Computed values

Sm2TcAl3 intermetallic [P6_3/mmc] was studied in DFT (r2SCAN), where its ρ equals 6.57 g/cm³, its energy above the lowest-energy combination of other phases equals -22 meV atom⁻¹ and its density of states at the Fermi level equals 0.43 per eV per atom.

Within rVV10, V2O5 (vanadium oxide) [P2_1/c] is found to have an enthalpy of formation of -2.42 eV atom⁻¹. Measurements on V2O5 (orthorhombic, Pmmn) find a formation enthalpy of -1551 kJ/mol (298 K).

Within PET-MAD-S 1.6 (machine-learned potential), IrIn2 intermetallic [Fddd] (-1.5% biaxial strain in the (001) plane) is found to have an atomic volume of 19.7 Å³ per atom.

Within r2SCAN+U, BF3Fe3O3 [P6_3/m] (at 300 K) is found to have a cubic anharmonicity of the forces at classical thermal amplitudes as a percentage of the harmonic term of 17, a percentage share of four-phonon interactions in the scattering of heat-conducting phonons of 7 and a Wigner coherence term as a percentage of total κL of 9.